Simulation summary

We ran HSE06 on Ti6Nb3NiPd2 [Cmmm] and found that its cell volume V is 384.7 Å³ and its number of formula units Z is 2.
We ran MACE-MPA-0 (machine-learned potential) on niobium dioxide [Pa-3, cubic] and found that its volume of the unit cell is 134.8 Å³, its number of atoms in the cell is 12 and its volume per atom is 11.24 Å³.
When the zinc gallium oxide Zn3Ga2O6 [R3m, rhombohedral] is calculated with PBE, the unit cell volume (hexagonal axes, 33 atoms) is 382.7 Å³.
We ran r2SCAN on the lead telluride PbTe3 [P4/nmm, tetragonal] and found that its volume of the unit cell (Z = 2) is 268.1 Å³.
When the hafnium zirconium tantalum oxide HfZrTaO6 [I4mm, tetragonal] is calculated with SevenNet-0 (machine-learned potential), the conventional cell volume (18 atoms) is 195.6 Å³.
When the lanthanum nickel germanide LaNi2Ge2 [I4/mmm, tetragonal] is calculated with PET-OMat-S (machine-learned potential), the unit cell volume is 175.2 Å³ and the number of atoms in the cell is 10.
When intermetallic ScNi [Pm-3m, cubic] is calculated with r2SCANh, the unit cell volume (Z = 1) is 31.02 Å³ and the volume per atom is 15.51 Å³.
When Y2Br3 [C2/m] is calculated with r2SCAN+D4, the unit-cell volume is 601.8 Å³ and the number of atoms in the cell is 20.
We ran r2SCAN+U on the indium chromium oxide InCrO4 [Cmcm, orthorhombic] and found that its volume of the conventional unit cell is 315.6 Å³ and its number of atoms in the cell is 24.
When magnesium chloride [Pnma, orthorhombic] is calculated with r2SCAN+rVV10, the unit cell volume is 260.3 Å³ and the number of atoms in the cell is 12.
When Cr4NiGaC2 [P-6m2] is calculated with r2SCAN, the cell volume (Z = 1) is 84.59 Å³.
When CaSn2O5 [C2/c] is calculated with r2SCAN+D3(BJ)-ATM, the unit cell volume (32 atoms) is 443.5 Å³ and the volume per atom is 13.86 Å³.